compound	space group	functional	result
intermetallic BaMg4La	F-43m	BEEF-vdW	unit-cell volume 740.7 Å³; number of atoms in the cell 24
VTaWC3 (vanadium tantalum tungsten carbide)	P3m1	PBEsol	unit-cell volume (6 atoms) 60.17 Å³; volume per atom 10.03 Å³
BaAuGe (barium gold germanide)	P-6m2	r2SCAN	unit-cell volume 84.64 Å³; number of formula units Z 1
Al5PAs3Sb	Imm2	PET-OMAD-S (machine-learned potential)	unit-cell volume 469.9 Å³; number of formula units Z 2
intermetallic FeNiCu2	P4mm	LDA	unit-cell volume (4 atoms) 42.56 Å³
intermetallic In3Bi2	P-3m1	PBEsol	unit-cell volume (5 atoms) 157.1 Å³
Al1 C1 N1 Si1	P3m1	HSE06	unit-cell volume (Z = 1) 41.40 Å³
WMo4Si3 (tungsten molybdenum silicide)	I4/mcm	r2SCAN	unit-cell volume (Z = 4) 456.6 Å³
LaInHgTe3 (lanthanum indium mercury telluride)	Cmcm	HSE06	unit-cell volume (24 atoms) 838.8 Å³
PbGe9 (lead germanide)	Imm2	RPBE	unit-cell volume (20 atoms) 527.2 Å³
CsK2TlCl4 (cesium potassium thallium chloride)	P2/m	OFR2	unit-cell volume 261.8 Å³; number of atoms in the cell 8
MnBPO4(OH)2	P3121	r2SCAN+U	unit-cell volume (Z = 6) 640.2 Å³; volume per atom 9.700 Å³
intermetallic NbW2Mo3Co7	R3m	PET-OMat-S (machine-learned potential)	unit-cell volume (hexagonal axes, 39 atoms) 503.3 Å³
CuInSnS4 (copper indium tin sulfide)	Imma	r2SCAN+rVV10	unit-cell volume 575.1 Å³; number of atoms in the cell 28
Ca2LaIr	Cmcm	SevenNet-0 (machine-learned potential)	unit-cell volume (16 atoms) 507.1 Å³; volume per atom 31.70 Å³
Nb	Im-3m	PBE+SOC	unit-cell volume (2 atoms) 36.24 Å³
PdNiTe (palladium nickel telluride)	Pnma	PET-OMat-S (machine-learned potential)	unit-cell volume 204.3 Å³; number of atoms in the cell 12
YMg2Cr3S8 (yttrium magnesium chromium sulfide)	R-3m	r2SCAN	unit-cell volume (hexagonal axes) 849.2 Å³; number of atoms in the cell 42
intermetallic SrRu2Pb2	I4/mmm	MS2	unit-cell volume (Z = 2) 237.7 Å³; volume per atom 23.77 Å³
intermetallic Mg3ZnIn2	P4/mmm	rMS-RPBEl	unit-cell volume 130.1 Å³; number of formula units Z 1
TaNbTiVSe8	P-1	PET-OMat-S (machine-learned potential)	unit-cell volume (Z = 1) 262.9 Å³
YAu2Si2 (yttrium gold silicide)	I4/mmm	PBEsol	unit-cell volume 180.0 Å³; number of formula units Z 2
C3 Ge7 Si2	P3m1	PBEsol	unit-cell volume 196.7 Å³; number of atoms in the cell 12
Sr2TiAlO6 (strontium titanium aluminum oxide)	Fm-3m	HSE12+SOC	unit-cell volume 451.1 Å³; number of atoms in the cell 40; volume per atom 11.28 Å³
SrCuScTe3 (strontium copper scandium telluride)	Cmcm	HSEsol	unit-cell volume 647.0 Å³; number of atoms in the cell 24
CdZn4Se5 (cadmium zinc selenide)	I-4m2	Stillinger-Weber (force field)	unit-cell volume (20 atoms) 474.0 Å³; volume per atom 23.70 Å³
As2 Ge1 Mg1	I-42d	r2SCANh	unit-cell volume 391.7 Å³; number of atoms in the cell 16
Ge2 O6 Ti1	P42/mnm	r2SCAN	unit-cell volume 174.4 Å³; number of formula units Z 2; volume per atom 9.690 Å³
As1 Cd1 Sb1 Sn1	R3m	r2SCAN+rVV10	unit-cell volume (hexagonal axes, 12 atoms) 373.4 Å³
Ti2NiAl4Si2 (titanium nickel aluminum silicide)	I4/mmm	r2SCAN	unit-cell volume 273.2 Å³; number of formula units Z 2; volume per atom 15.18 Å³
Rb2BaCd2O4	C2/m	PBEsol	unit-cell volume (Z = 2) 372.6 Å³
NaSc2BiO6	R3	r2SCAN+D3(BJ)-ATM	unit-cell volume (hexagonal axes) 379.0 Å³; number of formula units Z 3